DFT results

We ran PET-MAD-S 1.6 (machine-learned potential) on Mg<sub>2</sub>BN<sub>2</sub>Br (space group C2/c) and found that its conventional cell volume is 368.4 Å³, its number of atoms in the cell is 24 and its volume per atom is 15.35 Å³.